When tetragonal NiZnAs (P4/nmm) is calculated with r2SCAN, the compression modulus is 117 GPa.
We ran MACE-MPA-0 (machine-learned potential) on rhombohedral NaSnAs (R3m) and found that its compression modulus is 29 GPa.
When tetragonal MgCdHg2Se4 (P4mm) is calculated with PET-MAD-S 1.6 (machine-learned potential), the compression modulus is 60 GPa.
When monoclinic Pd6AgHg5 (P2/m) is calculated with r2SCAN, the compression modulus is 131 GPa.
We ran r²SCAN+rVV10 on orthorhombic CsGdSiS4 (P2_12_12_1) and found that its compression modulus is 27 GPa.
When monoclinic VTiGe4 (C2/m) is calculated with PET-OMAD-S (machine-learned potential), the compression modulus is 124 GPa.
When perovskite potassium zinc fluoride (Pm-3m) is calculated with r²SCAN+D4, the compression modulus is 86 GPa. Experiment gives it a bulk modulus of 79.97 GPa (perovskite, 295 K, adiabatic, ultrasonic pulse).
We ran SevenNet-l3i5 (machine-learned potential) on FeRuAl2 (P4/mmm) and found that its compression modulus is 168 GPa.
We ran r²SCAN+rVV10 on monoclinic La4SnPSe2 (P2/m) and found that its compression modulus is 66 GPa.
We ran r²SCAN+rVV10 on Rb2Mn3Se4 (Ibam) and found that its compression modulus is 28 GPa.
We ran r2SCAN on cubic YbAg (Pm-3m) and found that its compression modulus is 53 GPa.
When monoclinic Ti5NbC5 (C2/m) is calculated with r²SCAN+rVV10, the compression modulus is 239 GPa.
We ran r²SCAN+rVV10 on monoclinic KNbSe2 (P2_1/m) and found that its compression modulus is 60 GPa.
We ran MACE-MPA-0 (machine-learned potential) on tetragonal CoRuPd4Al6 (I4/mmm) and found that its compression modulus is 165 GPa.
When rhombohedral Zr2Co3Pt (R-3m) is calculated with r2SCAN, the compression modulus is 170 GPa.
When orthorhombic Ba5Bi3O (Pnma) is calculated with r²SCAN+rVV10, the compression modulus is 28 GPa.
We ran r²SCAN+rVV10 on BaHgSe (P4/nmm) and found that its compression modulus is 32 GPa.
We ran r2SCAN on MoCoSi (Cmcm) and found that its compression modulus is 281 GPa.
We ran r2SCAN on tetragonal FeNi9Zn2 (P4/mmm) and found that its compression modulus is 197 GPa.
We ran PBEsol on YTiNO2 (I212121) and found that its compression modulus is 201 GPa.
We ran r²SCAN+D4 on monoclinic Sb4As2Te3 (C2) and found that its compression modulus is 34 GPa.
When cubic Pa3P4 (I-43d) is calculated with r2SCAN, the compression modulus is 134 GPa.
When orthorhombic Na3VS2Se2 (Cmm2) is calculated with PBEsol, the compression modulus is 9 GPa.
When rhombohedral BiScSe2 (R-3m) is calculated with r²SCAN+rVV10, the compression modulus is 58 GPa.
We ran SevenNet-0 (machine-learned potential) on orthorhombic Pd4CdAg2 (Immm) and found that its compression modulus is 122 GPa.
When monoclinic Na2Sr4(O2)5 (P2_1/c) is calculated with r2SCAN, the compression modulus is 55 GPa.
We ran r2SCAN on tetragonal Zr2SiAsSe2 (P-4m2) and found that its compression modulus is 43 GPa.
We ran PET-OMat-S (machine-learned potential) on monoclinic Sr3Mg2As4 (C2/m) and found that its compression modulus is 41 GPa.
When hexagonal TiIrGa (P-62m) is calculated with r2SCAN, the compression modulus is 201 GPa.
When DyAgSn (P63mc) is calculated with r2SCAN, the compression modulus is 80 GPa.
When cubic K6Na15Tl18H (Pm-3) is calculated with r2SCAN, the compression modulus is 18 GPa.
When body-centered tetragonal protactinium is calculated with r2SCAN, the compression modulus is 100 GPa. Measurements on it find a bulk modulus of 118 GPa (Pa-I, body-centered tetragonal, 298 K, isothermal, Birch-Murnaghan fit, high-pressure X-ray diffraction).